Computed values

Formula	Symmetry	Method	Result
W2Ru5Pt	Amm2	PBEsol	unit cell volume (16 atoms) 224.1 Å³
SnPbCs$_2$Br$_5$Cl	Amm2, no. 38	PBE+D3	cell volume V (20 atoms) 784.4 Å³; volume per atom 39.22 Å³
VTaLa$_2$O$_8$	I$\bar{4}$m2, no. 119	PET-OMAD-S (machine-learned potential)	unit cell volume (Z = 2) 387.5 Å³; volume per atom 16.15 Å³
ReMoS$_4$	Pm, no. 6	PET-OMat-S+D3(BJ) (machine-learned potential)	conventional cell volume (12 atoms) 209.7 Å³
Bi$_2$Rh	C2/m, no. 12	HSE06	volume of the conventional unit cell (Z = 4) 301.8 Å³
In2GaAlSe6	R3, no. 146	PET-OMat-S (machine-learned potential)	unit cell volume (hexagonal axes, 30 atoms) 724.1 Å³
BiInS$_2$	P$\bar{6}$m2, no. 187	r2SCAN+SOC	unit cell volume 115.0 Å³; number of atoms in the cell 4
PdAg$_3$La$_2$	Pmm2, no. 25	r2SCAN+rVV10	volume of the unit cell (Z = 1) 142.1 Å³
InPt$_6$Mg$_5$	P4/mmm, no. 123	PBEsol	cell volume (12 atoms) 188.2 Å³
RbCsSiSe$_2$S	C2/m, no. 12	r2SCAN+rVV10	unit cell volume 800.6 Å³; number of formula units Z 4
PbAuAs	P3m1, no. 156	LDA	conventional cell volume 69.07 Å³; number of formula units Z 1; volume per atom 23.02 Å³
SnHgSr$_2$	Fm$\bar{3}$m, no. 225	r²SCAN	unit cell volume 522.7 Å³; number of atoms in the cell 16; volume per atom 32.67 Å³
Zr$_2$Hf$_5$N$_7$	C2/m, no. 12	PBE	volume of the unit cell (28 atoms) 331.8 Å³
zinc-blende GaSb	F-43m	PET-MAD-S 1.6 (machine-learned potential)	volume of the conventional unit cell (8 atoms) 231.3 Å³; volume per atom 28.91 Å³
Ru$_2$Sc$_7$Te$_2$	Imm2, no. 44	r2SCAN+rVV10	volume of the conventional unit cell (Z = 2) 478.3 Å³
LaInSe$_3$	P2$_1$/m, no. 11	HSE06	volume of the unit cell 299.1 Å³; number of atoms in the cell 10